DFT results

TlPbMnBr₅ in No. 15
functional: HSE06
theoretical band gap: 4.01 eV

Sn2SbSe4 in Fdd2, (100) surface, 10.4 Å film
functional: rMS-RPBEl
density of states within about 0.2 eV of the Fermi level: 0.249 states/eV per atom

NiₓCu₁₋ₓWO₄ (x = 0.25) in No. 13, random alloy
functional: r2SCAN+U
remark: The cell didn't keep the structure that is given, since it was strained by 5%, so its values are those of a distorted form
mixing energy: 6.8 meV/atom
interaction parameter: 0.218 eV per shared site
density: 7.84 g/cm³

Ni₁₂GaSb₃ in No. 123
functional: r²SCAN
field gradient Vzz (Ga): -0.06 ×10²¹ V/m²
field gradient's asymmetry (Ga): 0.00
quadrupole coupling size (Ga): 0.232 MHz
highest NQR line (Ga): 0.116 MHz

TiSn₉O₂₀ in No. 12
functional: r²SCAN
elastic constant (C46): 26.3 GPa

SrCdO2 in P3121
functional: r2SCAN+rVV10
formation energy: -2.04 eV per atom

SrCu₂O₃ in No. 65, +3% uniaxial strain parallel to [001]
functional: r²SCAN
longest distance from Cu to its first shell of neighbours: 1.964 Å
mean transverse strain: -0.245 %

K₂Pb(CO₃)₂ in No. 166
functional: r²SCAN
energy above hull: 18 meV/atom
cohesive energy: 5.06 eV/atom
density: 4.05 g/cm³
formation energy with spin-orbit coupling: -1.678 eV/atom

FeCoRuAl in No. 216
functional: r²SCAN
wavelength (dip in reflectance): 440 nm
reflectance (dip in reflectance): 56 %

In₂TeS₄ in No. 87, holes
functional: HSE06 with spin–orbit coupling
Seebeck coefficient at 300 K (doping 1e+18 per cm³): 744 μV/K
Seebeck coefficient at 300 K (doping 1e+19 per cm³): 546 μV/K
Seebeck coefficient at 300 K (doping 1e+20 per cm³): 349 μV/K
Seebeck coefficient at 300 K (doping 1e+21 per cm³): 161 μV/K

La6YSc in P4/mmm
functional: r²SCAN
volume: 35.4 Å³ per atom

NbV₂W₇ in No. 10, (103) facet
functional: r²SCAN
surface energy: 3.27 J/m²

AuGeTe in No. 29
functional: r²SCAN
remark: metallic, and in good metals electrons carry most of the heat
bulk over shear modulus: 3.04
longitudinal sound speed: 3.43 km/s
transverse sound speed: 1.64 km/s
mean sound speed: 1.84 km/s
Debye temperature: 192 K
minimum lattice thermal conductivity: 0.45 W/(m K)

Ir₂Co in No. 12, (001) facet, t_film = 12.0 Å
functional: MACE-MPA-0 (machine-learned potential)
surface energy: 2.73 J/m²

Ta3Nb2Pt in P4/mmm
functional: r²SCAN
bulk modulus: 214 GPa

C₈H₂₄As₆BiN₂RbS₁₂ in No. 148
functional: r2SCAN with spin–orbit coupling
valence spin splitting: 0.00 meV
valence spin splitting coefficient α: 0.00 eV Å
conduction spin splitting: 0.00 meV
conduction spin splitting coefficient α: 0.00 eV Å

Ba₅Ta₄O₁₅ in No. 164, C-for-O substitution, on the 3e position, fractional coordinates 0.5, 0, 0
functional: r2SCAN with HSE06 band edges
remark: further charges may be stable
transition level above valence band (+4/+2): 2.01 eV
transition level below conduction band (+4/+2): 2.52 eV
transition level above valence band (+2/0): 2.06 eV
transition level below conduction band (+2/0): 2.46 eV
transition level above valence band (0/-1): 2.62 eV
transition level below conduction band (0/-1): 1.91 eV

NbGe6 in P-1
functional: r²SCAN
net magnetic moment: 0.00 μB per atom

Np4PuS10 in I4/m
functional: r²SCAN
energy above hull: 24 meV/atom
cohesive energy: 5.20 eV/atom
density: 7.35 g/cm³
formation energy with spin-orbit coupling: -1.844 eV/atom

MnSO4 in C2/c
functional: HSE06
theoretical band gap: 5.10 eV

La3Zn2Si3 in Cmcm
functional: r²SCAN
states at the Fermi level: 0.69 per eV per atom

2H-VS₂
functional: r2SCAN+rVV10 shifted to the HSE06 gap
refractive index at 589 nm (across c): 4.09
refractive index at 589 nm (along c): 3.88

NiTeI₂ in No. 11
functional: HSE06
sizes of the largest moments within atomic spheres (Ni): 1.40 μB
sizes of the largest moments within atomic spheres (I): 0.11 μB

ReBr₃ in No. 166
functional: r2SCAN+rVV10 and r2SCAN
electron Frohlich coupling: 1.84
electron polaron binding: 46 meV
mean longitudinal polar phonon: 25 meV